Computed values

At the HSE level, PbMg7S6Se2 (space group P3m1) (on the lattice of CdMg7S6Se2) shows a mean electron effective mass of 1.15 electron masses. At the r²SCAN level, Rh2Ca2Sr3 (space group C2/m, #12) shows a shear modulus of 13.4 GPa, a Young's modulus of 34.4 GPa, a Poisson ratio of 0.28, a density of 4.03 g/cm³, a hydrostatic bulk modulus of 25.7 GPa and a universal anisotropy index of 0.60. At the vdW-DF level, Li2HgSe (space group Fm-3m) shows a shear modulus (Hill average) of 12.85 GPa, a Young's modulus (Hill average) of 35.23 GPa, an elastic constant C11 of 104.3 GPa, an elastic constant C12 of 16.13 GPa, an elastic constant C44 of 3.70 GPa and a Poisson's ratio (Hill average) of 0.371. According to r²SCAN+U, Cu2SrBaO4 (space group P4/mmm, #123) has a mean Bader basin volume (Ba) of 22.3 Å³, a mean Bader basin volume (Sr) of 15.3 Å³, a mean Bader basin volume (Cu) of 12.3 Å³ and a mean Bader basin volume (O) of 12.7 Å³. At the r²SCAN shifted to the HSE06 gap level, Sn2B2O5 (space group P1) shows a refractive index at long wavelengths of 2.06, an electronic permittivity of 4.25, a refractive index at 589 nm of 2.14, a birefringence at long wavelengths of 0.021, a birefringence at 589 nm of 0.026 and a Abbe number of 17. According to r²SCAN shifted to the HSE06 gap, V2YYbO8 (space group I-4m2, #119) has an onset of direct absorption at 1 per μm of 4.51 eV, a calculated onset above band gap of 0.02 eV, an onset of direct absorption at 10 per μm of 7.36 eV, a direct absorption at 589 nm of 0.00 per μm and an efficiency of an ideal solar cell 0.5 μm thick by direct absorption of 0.0 %. According to r²SCAN, PdMgBa6 (space group Amm2, #38) (remark: metallic, and in good metals electrons carry most of the heat) has a bulk over shear modulus of 2.05, a longitudinal sound speed of 2.14 km/s, a transverse sound speed of 1.16 km/s, a mean sound speed of 1.30 km/s, a Debye temperature of 103 K and a minimum lattice thermal conductivity of 0.18 W/(m K). At the r²SCAN level, Nb3ScBi6O18 (space group P1, #1) shows a gap slope with pressure of -58.2 meV/GPa, a calculated gap slope with log volume of 3.96 eV, a calculated least direct gap slope with log volume of 3.29 eV and a hydrostatic bulk modulus of 68.1 GPa. At the r²SCAN+SOC level, electrons in orthorhombic-I ZrO2 (space group Pbca) shows a highest power factor over relaxation time (300 K) of 8.2 ×10¹⁰ W/(m K² s) and a highest power factor over relaxation time (600 K) of 19 ×10¹⁰ W/(m K² s). According to r²SCAN shifted to the HSE06 gap, KSbF6 (space group P42/mcm) has a refractive index at long wavelengths of 1.39, an electronic permittivity of 1.93, a refractive index at 589 nm of 1.39, a birefringence at long wavelengths of 0.002, a birefringence at 589 nm of 0.002 and a Abbe number of 93. At the r²SCAN level, LaBS3 (space group Pna21) shows a mean Bader charge (La) of 1.98 e, a mean Bader charge (B) of 1.76 e and a mean Bader charge (S) of -1.25 e. According to r²SCAN, Pt12Ni3Fe (space group P4/mmm, #123) has a mean Bader basin volume (Fe) of 9.3 Å³, a mean Bader basin volume (Ni) of 9.9 Å³ and a mean Bader basin volume (Pt) of 15.9 Å³.